DFT results

| formula | symmetry | theory | remark | result |
|---|---|---|---|---|
| Nb2ZrRe | P2/m | PBEsol | - | unit-cell volume 69.57 Å³; number of atoms in the cell 4 |
| V3O4 | I41md | r2SCAN+U | - | volume of the conventional unit cell 301.8 Å³; number of formula units Z 4; volume per atom 10.78 Å³ |
| LiB<sub>2</sub>C<sub>2</sub> | P-3m1, no. 164 | optB86b-vdW | - | cell volume (5 atoms) 41.15 Å³ |
| In<sub>2</sub>NP | P-4m2, no. 115 | PBEsol | - | unit cell volume (4 atoms) 80.07 Å³ |
| ErCl<sub>3</sub> | C2/m, no. 12 | optB88-vdW | - | unit cell volume (16 atoms) 466.6 Å³; volume per atom 29.16 Å³ |
| Hg<sub>3</sub>Zn<sub>3</sub>S<sub>2</sub>Se<sub>4</sub> | Cm, no. 8 | PBEsol | - | unit-cell volume 585.7 Å³; number of atoms in the cell 24 |
| Ti<sub>6</sub>CuRhPt<sub>4</sub> | Pmmm, no. 47 | PBEsol | doubtful: it relaxed to a cell whose proportions differ from the given one's by over 8% | volume of the conventional unit cell 176.2 Å³; number of atoms in the cell 12 |
| LaAgAl4Ge2 | R-3m | r2SCAN | - | cell volume (hexagonal axes, Z = 3) 502.1 Å³ |
| MgCdZn<sub>3</sub>SSe<sub>4</sub> | Cm, no. 8 | MACE-MPA-0 (machine-learned potential) | - | conventional cell volume 496.8 Å³; number of atoms in the cell 20; volume per atom 24.84 Å³ |
| L21 Cu<sub>2</sub>NiSn | - | r2SCAN | - | volume of the conventional unit cell 216.6 Å³; number of atoms in the cell 16; volume per atom 13.54 Å³ |
| bct Sn | I4/mmm, no. 139 | PBE | - | conventional cell volume (2 atoms) 55.72 Å³ |
| CsNa<sub>2</sub>Sb | P-3m1, no. 164 | r2SCAN+rVV10 | - | cell volume V 291.4 Å³; number of formula units Z 2 |